Simulation summary

Calculations on HfZr₂P in P4₂/n with DFT-r2SCAN yield a conventional cell volume (Z = 8) of 622.1 Å³. Calculations on Au2SnTe3 in Imm2 with PET-MAD-S 1.6 (machine-learned potential) yield a unit cell volume of 391.1 Å³ and a number of formula units Z of 2. With PET-OMat-S (machine-learned potential), we obtain for Co₄Pd₄PtRu₄ in I4/m a cell volume V (Z = 2) of 354.7 Å³ and a volume per atom of 13.64 Å³. With PET-OMat-S (machine-learned potential), we obtain for Ti₃Au₅ in P4/mmm a unit cell volume (Z = 1) of 137.9 Å³.